YSc2InN4 (I4/mmm) | SevenNet-0 (machine-learned potential) | cell volume V: 205.1 Å³ | number of formula units Z: 2
Hf2NbTiSi4 (Pm) | PBEsol | cell volume V: 126.1 Å³ | number of formula units Z: 1
tetragonal Ti2Ni2GeSi (P4mm) | r2SCAN+rVV10 | cell volume: 80.77 Å³ | number of formula units Z: 1
hexagonal NaCu3S3 (P-6m2) | r2SCAN | unit-cell volume (Z = 2): 239.8 Å³ | volume per atom: 17.13 Å³
NdTaO4 (P21/c) | r2SCAN+rVV10 | volume of the conventional unit cell: 314.6 Å³ | number of atoms in the cell: 24 | volume per atom: 13.11 Å³
FeCo2 (P-6m2) | SevenNet-0 (machine-learned potential) | unit cell volume: 66.54 Å³ | number of formula units Z: 2
triclinic C18H24CuN2O16S2 (P-1) | r2SCAN+rVV10 | volume of the unit cell: 574.6 Å³ | number of atoms in the cell: 63
cubic W3V (Fm-3m) | mBEEF | conventional cell volume: 237.3 Å³ | number of formula units Z: 4 | volume per atom: 14.83 Å³
monoclinic Ir2SiO7 (P2) | r2SCAN+rVV10 | cell volume V: 912.8 Å³ | number of formula units Z: 8 | volume per atom: 11.41 Å³
monoclinic Cu2MnTiO6 (P2/m) | r2SCAN+U | volume of the unit cell (10 atoms): 102.3 Å³ | volume per atom: 10.23 Å³
trigonal CdMn2Br6 (P-31m) | r2SCAN+U+rVV10 | unit cell volume: 247.8 Å³ | number of formula units Z: 1 | volume per atom: 27.53 Å³
cubic Nb6GeSb (Pm-3) | r2SCAN | cell volume V: 142.1 Å³ | number of formula units Z: 1
tetragonal Ni5Sn12 (P4/mmm) | r2SCAN | volume of the conventional unit cell (Z = 1): 360.4 Å³
BaSrPb2Se4 (P2/m) | HSE06 | unit cell volume: 252.7 Å³ | number of formula units Z: 1
rhombohedral Rh3Sn4 (R-3m) | optB88-vdW | conventional cell volume (hexagonal axes): 417.9 Å³ | number of formula units Z: 3
γ-CuTi-type TiAg | rMS-RPBEl | cell volume (Z = 2): 68.96 Å³
rhombohedral Gd2MnAl3 (R-3m) | r2SCAN | unit cell volume (hexagonal axes, 18 atoms): 367.9 Å³
rhombohedral MgZnO2 (R-3m) | r2SCAN | conventional cell volume (hexagonal axes): 114.0 Å³ | number of atoms in the cell: 12
hexagonal ReOs3 (P6_3/mmc) | r2SCAN | volume of the unit cell (8 atoms): 113.2 Å³
tetragonal W17InAs2 (P4/nmm) | r2SCAN | conventional cell volume: 678.8 Å³ | number of atoms in the cell: 40
orthorhombic calcium metaborate (CaB2O4) (Ama2) | PBE | conventional cell volume: 259.0 Å³ | number of atoms in the cell: 28
cubic SrZrIrAl (F-43m) | MACE-MPA-0 (machine-learned potential) | volume of the unit cell: 310.6 Å³ | number of atoms in the cell: 16
triclinic SrCaRu2Pb4O12 (P-1) | r2SCAN | conventional cell volume: 284.5 Å³ | number of atoms in the cell: 20
cubic gallium tantalate (GaTaO4) (F-43m) | optB86b-vdW | unit cell volume: 610.3 Å³ | number of formula units Z: 4